DFT results

When CaLaCd in I4mm is calculated with vdW-DF-cx, the volume of the unit cell (Z = 2) is 185.2 Å³.
We ran r2SCAN on the Co-Au-Ni compound CoAuNi in I4mm and found that its volume of the unit cell is 78.66 Å³ and its number of formula units Z is 2.
We ran r2SCAN+rVV10 on scandium zinc rhodium oxide (ScZnRhO4) in Imma and found that its volume of the unit cell is 314.2 Å³, its number of formula units Z is 4 and its volume per atom is 11.22 Å³.
When FeSi-type OsSi is calculated with LDA, the volume of the unit cell is 105.2 Å³, the number of atoms in the cell is 8 and the volume per atom is 13.15 Å³.
We ran rVV10 on c-BN and found that its volume of the unit cell (8 atoms) is 48.16 Å³.
When barium copper arsenide (BaCu6As2) in P4/mmm is calculated with r2SCAN, the volume of the unit cell (Z = 1) is 152.6 Å³.
We ran PBE on Al4P2AsSb in R3m and found that its volume of the unit cell (hexagonal axes) is 568.1 Å³, its number of formula units Z is 3 and its volume per atom is 23.67 Å³.
We ran r2SCAN on HoAuGe in P63mc and found that its volume of the unit cell is 123.0 Å³, its number of formula units Z is 2 and its volume per atom is 20.50 Å³.
When YScO4 in C2/m is calculated with HSE06, the volume of the unit cell (Z = 4) is 280.3 Å³ and the volume per atom is 11.68 Å³.
We ran r2SCAN on the Sc-Ti-Rh compound Sc3TiRh2 in P4mm and found that its volume of the unit cell is 111.0 Å³, its number of atoms in the cell is 6 and its volume per atom is 18.50 Å³.
When ZrTiN2 in P63/mmc is calculated with HSE06, the volume of the unit cell is 85.52 Å³ and the number of formula units Z is 2.
We ran HISS on BaSiN2 in I-42d and found that its volume of the unit cell (16 atoms) is 226.5 Å³.
We ran PBEsol on cadmium mercury sulfide (CdHgS2) in P3m1 and found that its volume of the unit cell is 100.5 Å³ and its number of atoms in the cell is 4.
When the Sc-Zr-Ru-Cu compound ScZrRuCu in P4mm is calculated with r2SCAN, the volume of the unit cell (Z = 1) is 68.43 Å³.
When beta-VTeO4 is calculated with r2SCAN+U, the volume of the unit cell (Z = 4) is 325.2 Å³.
When Sc2CuGa3 in P3m1 is calculated with PET-OMAD-S (machine-learned potential), the volume of the unit cell (6 atoms) is 100.3 Å³.
When the Au-Ag-In compound AuAg9In2 in Cmmm is calculated with r2SCAN, the volume of the unit cell (24 atoms) is 433.1 Å³.
When the Co-Cu compound CoCu3 in Cmmm is calculated with MEAM (force field), the volume of the unit cell is 94.07 Å³ and the number of atoms in the cell is 8.
When Ti2TaMo5 in I4/mmm is calculated with r2SCAN, the volume of the unit cell (Z = 2) is 254.7 Å³.
We ran r2SCAN on the Y-Cu-Ga compound YCu6Ga6 in Immm and found that its volume of the unit cell (26 atoms) is 371.8 Å³.
We ran rMS-RPBEl on Hf2Pt3Al in R-3m and found that its volume of the unit cell (hexagonal axes, Z = 3) is 299.5 Å³.
When Hf3ZrO8 in Cmmm is calculated with PBEsol, the volume of the unit cell is 254.8 Å³ and the number of formula units Z is 2.
We ran B3LYP on 1T-ZrSe2 (remark: it relaxed far from the starting structure) and found that its volume of the unit cell is 123.8 Å³ and its number of atoms in the cell is 3.
We ran HSE06 on CuLaAsO in P4/nmm and found that its volume of the unit cell (8 atoms) is 144.2 Å³.
We ran PBEsol on Cr2Ni2C in R-3m and found that its volume of the unit cell (hexagonal axes, Z = 3) is 149.4 Å³ and its volume per atom is 9.959 Å³.
We ran HSE06 on Be2Cd3Se4Te in R3m and found that its volume of the unit cell (hexagonal axes) is 755.3 Å³, its number of atoms in the cell is 30 and its volume per atom is 25.18 Å³.
We ran r2SCAN on the Ca-Y-Al compound CaY5Al3 in Pnma and found that its volume of the unit cell is 969.5 Å³, its number of formula units Z is 4 and its volume per atom is 26.93 Å³.
When Sr4GaSi3 in Pmm2 is calculated with r2SCAN, the volume of the unit cell (8 atoms) is 228.6 Å³.
When W4S3Se4Te in P3m1 is calculated with rev-vdW-DF2, the volume of the unit cell is 242.0 Å³ and the number of formula units Z is 1.
We ran r2SCAN+U on manganese vanadium oxide (MnV2O6) in P21/c and found that its volume of the unit cell (18 atoms) is 189.0 Å³.
When AlGa5As4Sb2 in Pmm2 is calculated with SCAN+rVV10, the volume of the unit cell (12 atoms) is 293.6 Å³.
We ran AM05 on AlLiKCsH6 in F-43m and found that its volume of the unit cell (40 atoms) is 535.2 Å³.